[HSE06 hybrid DFT] CoLi8O5F (P1): sizes of the largest moments within atomic spheres (Co) = 2.84 μB, sizes of the largest moments within atomic spheres (O) = 0.24 μB
[HSE06 hybrid DFT] ScNiRbCl6 (P312): sizes of the largest moments within atomic spheres (Ni) = 1.70 μB
[HSE06 hybrid DFT] Fe4CuSr10O20 (I4/m): sizes of the largest moments within atomic spheres (Fe) = 3.26 μB, sizes of the largest moments within atomic spheres (Cu) = 0.96 μB, sizes of the largest moments within atomic spheres (O) = 0.13 μB
[HSE06 hybrid DFT] KMoO8P2 (P2_1/c): sizes of the largest moments within atomic spheres (Mo) = 0.42 μB
[HSE06 hybrid DFT] TaCrMg2O6 (P2_1/m): sizes of the largest moments within atomic spheres (Cr) = 2.46 μB
[HSE06 hybrid DFT] Zr3TeBr7 (P3m1): sizes of the largest moments within atomic spheres (Zr) = 0.54 μB
[HSE06 hybrid DFT] CuCd2As2O8 (P-1): sizes of the largest moments within atomic spheres (Cu) = 0.76 μB
[HSE06 hybrid DFT] Cr2PtBiO8 (Cmmm): sizes of the largest moments within atomic spheres (Cr) = 2.36 μB, sizes of the largest moments within atomic spheres (O) = 0.23 μB, sizes of the largest moments within atomic spheres (Pt) = 0.17 μB
[HSE06 hybrid DFT] Mn2O2H2BrCl (P3m1): sizes of the largest moments within atomic spheres (Mn) = 4.27 μB
[HSE06 hybrid DFT] LaCr(AsO4)2 (P-3m1): sizes of the largest moments within atomic spheres (Cr) = 2.44 μB
[HSE06 hybrid DFT] FeCuIBr3 (P1): sizes of the largest moments within atomic spheres (Fe) = 3.88 μB, sizes of the largest moments within atomic spheres (Br) = 0.12 μB, sizes of the largest moments within atomic spheres (I) = 0.12 μB
[HSE06 hybrid DFT] WBr3Cl (P-1): sizes of the largest moments within atomic spheres (W) = 1.26 μB